DFT results

r2SCAN meta-GGA predicts that Sc<sub>4</sub>N<sub>3</sub>Br [#156] has a density of 4.59 g/cm^3, an E<sub>coh</sub> per atom of 5.85 eV per atom and an electronic DOS g(E<sub>F</sub>) of 0.28 per eV per atom.